Calculated properties

At the r²SCAN level, Na₂V₃O₆ [Cm, #8] shows a volume of 11 Å3/atom.